First-principles data

formula, space group, case, functional, result
YZn₄Ga₂, Cmmm, 5 GPa, DFT (LDA), average volume per atom 15.3 Å^3/atom
ScHfCu₂Sn₂, P3m1, -, DFT-r2SCAN, optical reflectivity R at 450 nm 45 %; optical reflectivity R at 550 nm 52 %; optical reflectivity R at 633 nm 53 %; optical reflectivity R at 650 nm 53 %
CeAg₂O₃, C2/m, (13-1) slab, DFT-r2SCAN, surface energy per unit area 0.49 J/m2
sillimanite-type lithium zinc fluorosulfate, -, -, DFT-r2SCAN, frequency of the strongest IR mode 1089 cm⁻¹; infrared intensity IIR of the strongest IR-active phonon 1047 km/mol; ΣI_IR 4409 km/mol; highest polar longitudinal optical phonon frequency 1248 cm⁻¹